DFT results

LDA run on Yb (Im-3m, no. 229) finished: volume of the unit cell (2 atoms) = 66.12 Å³
PET-MAD-S 1.6+D3(BJ) (machine-learned potential) run on In2BiSbTe6 (Cm, no. 8) finished: cell volume V = 642.0 Å³, number of atoms in the cell = 20
r2SCAN+rVV10 run on ScYN2 (R3m) finished: volume of the unit cell (hexagonal axes, 12 atoms) = 195.6 Å³
BEEF-vdW run on Al2CuCo (P4/mmm, no. 123) finished: volume of the conventional unit cell (Z = 1) = 50.35 Å³
r2SCAN run on Ti3Pt3GeSi2 (Imm2) finished: volume of the unit cell (18 atoms) = 307.1 Å³
HISS run on Ni2Nb (P6/mmm, no. 191) finished: cell volume V = 37.95 Å³, number of formula units Z = 1
OFR2 run on TaY3O7 (C222_1, no. 20) finished: cell volume (Z = 4) = 577.1 Å³
SevenNet-l3i5+D3(BJ) (machine-learned potential) run on chalcopyrite SnZnN2 finished: unit cell volume (16 atoms) = 218.1 Å³
r2SCAN run on Sc6O2N (R-3, no. 148) finished: unit cell volume (hexagonal axes) = 427.7 Å³, number of formula units Z = 3
r2SCAN run on CuGePSe (R3m) finished: cell volume (hexagonal axes, Z = 3) = 244.1 Å³
MACE-MPA-0 (machine-learned potential) run on ZrLa2BaO6 (P2_1/c, no. 14) finished: unit cell volume = 349.0 Å³, number of atoms in the cell = 20
HSE06 run on PbCdLi2O4 (I-42m, no. 121) finished: cell volume V = 208.2 Å³, number of formula units Z = 2, volume per atom = 13.01 Å³